With r2SCAN+U, we obtain for NiMnUO6 (space group P312, No. 149) a magnetic moment of 0.56 μB per atom. Calculations on VMn2Rh (space group Fm-3m, No. 225) with GGA-PBE yield a magnetic moment of 1.05 μB per atom. With r2SCAN+U, we obtain for TlCrO2 (space group R-3m) a magnetic moment of 0.73 μB per atom. Calculations on Rb5H4Cl (space group P4/m, No. 83) with r2SCAN+rVV10 yield a magnetic moment of 0.00 μB per atom. Calculations on TiSb12O20 (space group I23, No. 197) with r²SCAN yield a magnetic moment of 0.00 μB per atom. Calculations on monoclinic K2TeBr6 (space group P21/c) with r2SCAN+rVV10 yield a magnetic moment of 0.00 μB per atom. With r2SCAN+rVV10, we obtain for Ca2MgN2 (space group Cmc21) a magnetic moment of 0.00 μB per atom. Calculations on orthorhombic La2Ti2O7 (space group Cmc21, No. 36) with r²SCAN yield a magnetic moment of 0.00 μB per atom. With r2SCAN+rVV10, we obtain for K6Mg5(CO3)8 (space group R-3m) a magnetic moment of 0.00 μB per atom. Calculations on K2Ti4F13 (space group I4mm, No. 107) with r2SCAN+U yield a magnetic moment of 0.00 μB per atom. Calculations on Pb3HgBr6 (space group P21/m, No. 11) with r²SCAN yield a magnetic moment of 0.00 μB per atom. Calculations on MgTa4H6 (space group R-3m, No. 166) with r²SCAN yield a magnetic moment of 0.00 μB per atom. With r²SCAN, we obtain for Li2LaIn (space group F-43m, No. 216) a magnetic moment of 0.00 μB per atom. Calculations on SnPO3F3 (space group P2/c, No. 13) with r2SCAN+rVV10 yield a magnetic moment of 0.00 μB per atom. Calculations on rock-salt SnTe with vdW-DF3-opt2 yield a magnetic moment of 0.00 μB per atom. Calculations on Ba2CuUO6 (space group I4/m, No. 87) with r2SCAN+rVV10 yield a magnetic moment of 0.00 μB per atom.